Simulation summary

formula, space group, system, theory, remark, result
Re4W3Al4NaO27, Pc, -, r2SCAN, -, formation energy -2.31 eV per atom
Ru4TaTi3, I4/mmm, -, r2SCAN, -, shear modulus 119 GPa; Young's modulus 307 GPa; Poisson ratio 0.29; density 10.3 g/cm³; hydrostatic bulk modulus 242 GPa; universal anisotropy index 0.27
YAsS, Pnma, -, r2SCAN, -, mean Bader charge (Y) 1.94 e; mean Bader charge (As) -0.57 e; mean Bader charge (S) -1.37 e
langasite-type NbGa3Sr3Si2O14, -, at 600 kelvin, r2SCAN, -, frequency below which heat is carried in 100 nm grains (50%) 61 cm-1; frequency below which heat is carried in 100 nm grains (90%) 336 cm-1
Cu2Bi2O2SeS, P4mm, -, r2SCAN, -, strongest Raman line 75 cm-1; strongest Raman line percent of area 27; strongest Raman line efficiency 12000 ×10⁻⁹ per cm per sr; total Raman efficiency 46000 ×10⁻⁹ per cm per sr; mean electronic permittivity 11.76
Na2CO3, C2/m, "(001)-oriented surface, top layer half a plane of Na, then 2 O, from the bulk band edges", r2SCAN, -, surface ionization energy 4.00 eV
CrPt2Cd, P4/mmm, on the lattice of CrPt2Ag, BEEF-vdW, -, net magnetic moment 0.00 μB per atom
Ag3CuLa4, P4/mmm, -, r2SCAN, -, shear modulus 18.6 GPa; Young's modulus 50.2 GPa; Poisson ratio 0.35; density 7.29 g/cm³; hydrostatic bulk modulus 54.4 GPa; universal anisotropy index 0.20
GaScCu2O4, P-3m1, -, r²SCAN shifted to the HSE06 gap, -, refractive index at long wavelengths 2.15; electronic permittivity 4.62; refractive index at 589 nm 2.23; birefringence at long wavelengths 0.174; birefringence at 589 nm 0.214; onset of direct absorption at 1 per μm 4.08 eV
CuP10, P-1, hydrogen interstitial, r²SCAN+rVV10 with HSE06 band edges, -, transition level above valence band (+1/-1) 1.10 eV; transition level below conduction band (+1/-1) 0.57 eV
Ni2ScLaGe2, P-3m1, -, r2SCAN, -, states at the Fermi level per eV per atom of its element (La 5d) 0.53; states at the Fermi level per eV per atom of its element (La 4f) 0.065; states at the Fermi level per eV per atom of its element (Sc 3d) 0.26; states at the Fermi level per eV per atom of its element (Ni 3d) 0.42; states at the Fermi level per eV per atom of its element (Ge 4s) 0.010; states at the Fermi level per eV per atom of its element (Ge 4p) 0.29
wurtzite BP, -, at 300 kelvin, r2SCAN, -, frequency below which heat is carried in 100 nm grains (50%) 282 cm-1; frequency below which heat is carried in 100 nm grains (90%) 393 cm-1
CuEr2B4O10, P21/c, -, r2SCAN, -, net moment without 4f moments 1 μB per formula unit; magnetisation without 4f moments 0.077 T
PdSi4O9N2, P-1, (001)-oriented surface, r²SCAN+rVV10, -, surface ionization energy 6.41 eV
Sn4AgPt3Y2, P-4m2, -, r2SCAN, -, elastic constant (C11) 135 GPa; elastic constant (C12) 81.9 GPa; elastic constant (C13) 111 GPa; elastic constant (C33) 158 GPa; elastic constant (C44) 16.1 GPa; elastic constant (C66) 28.0 GPa
Ni2ScP2, I4/mmm, -, PBEsol, -, resistivity at 300 K 16.2 μΩ cm
ZnMg3La2, R-3m, -, r2SCAN, -, elastic constant (C11) 74.1 GPa; elastic constant (C12) 22.2 GPa; elastic constant (C13) 25.8 GPa; elastic constant (C33) 73.7 GPa; elastic constant (C44) 22.1 GPa; elastic constant (C14) 3.3 GPa
Al4Ag2Ba3, C2/m, -, r2SCAN, -, wavelength (dip in reflectance) 540 nm; reflectance (dip in reflectance) 45 %
Ti4NbIn3, P4/mmm, -, r²SCAN+rVV10, -, net magnetic moment 0.00 μB per atom
Sn2InBa2, C2/m, -, r2SCAN, -, permittivity at 633 nm (ε1) 10; permittivity at 633 nm (ε2) 20
Cu3Ni, P4/mmm, -, r2SCAN, -, colour CIELAB (L*) 84; colour CIELAB (a*) 1; colour CIELAB (b*) 5; colour CIELAB (C*) 5
MoEuF6, R-3, 151Eu Mössbauer spectroscopy, r2SCAN, -, isomer shift against EuF3 (Eu) -4.5 mm/s
CoAu2(CN)8·8H2O, P-1, -, r²SCAN+rVV10, -, nearest neighbours (O–H) 0.97 Å; nearest neighbours (C–N) 1.15 Å; nearest neighbours (Au–C) 1.99 Å; nearest neighbours (Co–O) 2.04 Å
Al2Au2Ru, I4/mmm, -, r2SCAN, -, formation energy -0.56 eV per atom
InZnAgSe3, Cc, carriers: holes, "HSE06 with spin-orbit coupling where it matters, averaged at 300 K, over all directions", -, mean hole mass in HSE06 0.62 mₑ
AlIn4AgSe8, P-42m, -, r²SCAN+rVV10 and r²SCAN, -, largest longitudinal e 0.29 C/m²; largest longitudinal d 6.8 pC/N; largest shear d 11.9 pC/N; size of hydrostatic d 0.0 pC/N; largest longitudinal g 70.4 mV m/N; largest thickness coupling k2 1.5 %
Rb6MnS4, P63mc, -, r²SCAN+rVV10 shifted to the HSE06 gap, -, computed onset above band gap 0.10 eV; onset of direct absorption at 10 per μm 4.11 eV; direct absorption at 589 nm 0.00 per μm; efficiency of an ideal solar cell 0.5 μm thick by direct absorption 11.1 %
NbTiSrTl5Se8, P21, (10-1)-oriented surface, r²SCAN+rVV10, -, surface energy 0.27 J/m²
Zn3Cs4F10, Cmce, -, HSE06, -, computed least direct gap 7.16 eV; computed band gap with spin-orbit coupling 7.16 eV
Al3P2As, I-4m2, +1% biaxial strain in the (110) plane, PET-OMat-S (machine-learned potential), -, "energy relative to the unstrained cell 1.570 meV/atom; mean in-plane stress, positive in tension 1.155 GPa"
C16H13ClO2S, P-1, "nitrogen-for-oxygen substitution, 2i site at (0.16, 0.33, 0.49)", r²SCAN+rVV10 with HSE06 band edges, further charges may be stable, zero phonon line (electron capture at charge 0) 1.98 eV; relaxation energy (electron capture at charge 0) 0.27 eV; mean phonon energy (electron capture at charge 0) 127 meV; emission peak if radiative (electron capture at charge 0) 1.71 eV; emission width at 300 K (electron capture at charge 0) 0.44 eV
In6CoO12, R-3, -, r2SCAN, -, volume 11.8 Å³ per atom